Compound & Space group & Functional & E_coh (DMC) [eV per atom] & experiment \\
\hline
double perovskite Sr2AlSbO6 & - & diffusion Monte Carlo on cohesion (with LDA's fixed nodes) & 5.476 & - \\
S & Pnnm, No. 58 & diffusion Monte Carlo on cohesion (with LDA's fixed nodes) & 2.87 & S (Fddd): cohesive energy 277 kJ/mol (sublimation energy) \\
Ba3P14 & P2_1/c, No. 14 & diffusion Monte Carlo on cohesion (with LDA's fixed nodes) & 3.67 & - \\
Sr2C3 & C2/m, No. 12 & diffusion Monte Carlo on cohesion (with LDA's fixed nodes) & 5.33 & - \\
TeSe2 & C2 & diffusion Monte Carlo on cohesion (with LDA's fixed nodes) & 2.42 & - \\